Compound & Symmetry & System & Method & Result \\
\hline
cubic AlSb (aluminium antimonide) & F-43m, cubic & +4.5% biaxial strain parallel to (001), zero out-of-plane strain & DFT-PBEsol & strain energy 40.73 meV per atom; average in-plane stress (tensile positive) 4.469 GPa \\
tetragonal Al2InP2As & I-4m2, tetragonal & +3% biaxial strain parallel to (001), zero out-of-plane strain & DFT-PBEsol & strain energy 20.05 meV per atom; average in-plane stress (tensile positive) 4.434 GPa \\
2H graphite (carbon) & - & -0.5% (0001) biaxial strain & r2SCAN+rVV10 & strain energy 1.876 meV per atom; average in-plane stress (tensile positive) -6.641 GPa \\
trigonal AlInPAs & P3m1, trigonal & +2.4% biaxial strain parallel to (0001), zero out-of-plane strain & PET-MAD-S 1.6 (machine-learned potential) & strain energy 13.93 meV per atom; average in-plane stress (tensile positive) 3.663 GPa \\
fcc platinum & - & +1.5% (001) biaxial strain & SevenNet-l3i5 (machine-learned potential) & strain energy 3.627 meV per atom; average in-plane stress (tensile positive) 2.360 GPa \\
tetragonal InS (indium(II) sulfide) & I4/mcm, tetragonal & under uniaxial strain of +1.5% in the [110] direction & DFT-r2SCAN & strain energy 0.500 meV per atom; longitudinal stress in uniaxial tension (+) or compression (−) 0.433 GPa \\
body-centered cubic elemental lithium & - & +1.6% biaxial strain parallel to (001), zero out-of-plane strain & MEAM (force field) & strain energy 2.824 meV per atom; average in-plane stress (tensile positive) 0.843 GPa \\
cubic Zr-W compound ZrW2 & Fd-3m, cubic & +0.5% (110) biaxial strain & EAM (force field) & strain energy 1.073 meV per atom; average in-plane stress (tensile positive) 1.849 GPa \\